Computed values

- Sn2PdRh (space group Pmc2_1, orthorhombic): r²SCAN Drude plasma frequency 3.97 eV, √⟨v_F²⟩ 6.09 ×10⁵ m/s, ρ0λ product 21.5 ×10⁻¹⁶ Ω m², smallest intraband plasma frequency 3.07 eV, highest plasma frequency ωp in any direction 5.24 eV, ρλ product along the best axis 13.4 ×10⁻¹⁶ Ω m²
- Fe2LaGe2 (space group I4/mmm, tetragonal): r²SCAN formation energy per atom -0.4 eV/atom
- BiBa2SbO6 (space group Cm, monoclinic): GGA-PBEsol (remark: doubtful) optical constant k at λ = 589 nm 0.614
- Al2FeSe3S (space group P1, triclinic), for T = 600 K: r²SCAN cutoff frequency for 50% of the phonon heat transport in 100 nm grains 49 cm⁻¹, cutoff frequency for 90% of the phonon heat transport in 100 nm grains 107 cm⁻¹
- V2La5O12 (space group C2, monoclinic): r2SCAN+U saturation magnetic polarisation Js 0.041 T
- MnP2S6 (space group C2, monoclinic), for T = 300 K: r2SCAN+rVV10 κ_lat 10 W m-1 K-1, lattice contribution to thermal conductivity in the isotopically pure limit 10 W m-1 K-1, lattice thermal conductivity at a crystallite size of 100 nm 5.6 W m-1 K-1, lattice thermal diffusivity (D_lat) 6.0 mm²/s, CV/V 1.67 MJ/(m³ K), heat-capacity-weighted relative anharmonic linewidth (% of phonon frequency) 0.71
- Ni3MgF8 (space group R-3m, rhombohedral): r2SCAN+U+rVV10 convex hull distance ΔE_hull 106 meV per atom, theoretical density 4.36 g/cm^3
- Pd7Cr3 (space group C2/m, monoclinic): r²SCAN elastic constant C44 85.5 GPa, elastic constant C55 44.3 GPa, elastic constant C66 81.7 GPa, elastic constant C15 17.1 GPa, elastic constant C25 6.9 GPa, elastic constant C35 -21.8 GPa
- TlHg2AlCl4 (space group P1): r2SCAN+rVV10 calculated band gap 2.0 eV
- CdCu2SiTe2Se2(1 1 3) (space group Fmm2, orthorhombic), Te termination above Si, from the bulk band edges: r2SCAN+rVV10 conduction band minimum below the vacuum level 4.2 eV
- Al5MgS8 (space group F-43m, cubic): r²SCAN electric field gradient Vzz at Mg 0.00 ×10²¹ V/m²
- Ga7Pd2Ca3 (space group R-3m, rhombohedral): r²SCAN spectral extent of optical hyperbolicity 0.00 eV, absorptive part ε2 of the interband dielectric function averaged from 800 to 2500 nm 47
- IrGe (space group Pnma), at 600 K: r²SCAN median vg (heat carriers, lowest-κ direction) 1.4 km s⁻¹, κ-weighted median phonon lifetime for transport along the least conductive direction 4.0 ps
- YHSe (space group P-6m2, hexagonal): r2SCAN+rVV10 maximum M2 (longitudinal acoustic mode) 5.60 10⁻¹⁵ s³/kg, maximum Brillouin figure of merit n⁷p²/(ρv) 537 10⁻⁹ m² s/kg, pressure coefficient of the mean refractive index 5.02 10⁻³ per GPa, max. stress optical coefficient (SOC) 10.71 per TPa
- La2AsH3 (space group C2/m): r2SCAN shifted to the HSE06 gap calculated absorption onset relative to the band gap 0.31 eV, photon energy at which the direct absorption coefficient reaches 10 μm⁻¹ 1.98 eV, α at 589 nm (direct transitions only) 14 per μm, ideal solar conversion efficiency of a 0.5 micron thick PV cell without phonon-assisted absorption 21.7 %
- IrPtLi4O6 (space group C2, monoclinic): r²SCAN formation energy per atom -1.5 eV/atom
- BiMgSrF (space group P4/nmm, tetragonal): r2SCAN shifted to the HSE06 gap + SOC calculated absorption onset relative to the band gap 0.73 eV, photon energy at which the direct absorption coefficient reaches 10 μm⁻¹ 2.47 eV, α at 589 nm (direct transitions only) 4.2 per μm, ideal solar conversion efficiency of a 0.5 micron thick PV cell without phonon-assisted absorption 13.6 %
- AgMo3O14P2(1 0 -1) (space group P2_1/m, monoclinic), Ag (out of AgMo) termination above 2 O, Mo, O, O, O, O, Mo (out of AgMo) and P: r2SCAN+U lowest empty surface level below the bottom of the conduction band 0.31 eV, direction-averaged surface stress (tensile positive) -0.2 N/m
- AsP (space group R-3m, rhombohedral): r2SCAN+rVV10 interband ε2 at 0.5 eV 9.8, interband ε2 at 0.75 eV 13, interband ε2 at 1 eV 17, interband ε2 at 1.25 eV 19, interband ε2 at 1.5 eV 16, interband ε2 at 2 eV 15
- BiSnCa2 (space group P4/mmm, tetragonal): r2SCAN+rVV10 product of resistivity and electron mean free path along the least favourable axis 49.7 ×10⁻¹⁶ Ω m²
- HgAg2GeTeSe3 (space group Cm, monoclinic): r2SCAN + SOC (remark: The undoped crystal's own electrons and holes change the coefficient by 10 μV/K or more up to 10¹⁹ per cm³ at 300 K, up to 10²⁰ at 600 K and up to 10²⁰ at 900 K, and the second set's often at heavier doping and lower temperature too. Those values, of which some even have their sign reversed, hang on the gap, and on giving electrons and holes the same relaxation time. r2SCAN usually makes a gap too narrow. HSE06 gives these bands a gap of 0.35 eV) intrinsic conductivity per unit relaxation time (σ/τ) at T = 300 K 0.59 ×10¹⁸ per Ω m s, intrinsic conductivity per unit relaxation time (σ/τ) at T = 600 K 1.8 ×10¹⁸ per Ω m s, intrinsic conductivity per unit relaxation time (σ/τ) at T = 900 K 3.6 ×10¹⁸ per Ω m s
- C5H2AgN5 (space group Pna2_1, orthorhombic): r2SCAN+rVV10 VB1–VB2 splitting 0.00 eV
- Mg14Zn15Al2Si29P60 (space group I-4): LAK theoretical density 2.77 g/cm^3, energy relative to competing phases 15 meV per atom
- VTaCsS5 (space group P-1, triclinic): r2SCAN+rVV10 shifted to the HSE06 gap static refractive index n(0) 2.77, electronic part of the relative permittivity (εel) 7.66, refractive index at 589 nm 3.00, long-wavelength birefringence 0.704, 589 nm birefringence 1.123, photon energy at which the direct absorption coefficient reaches 1 μm⁻¹ 1.46 eV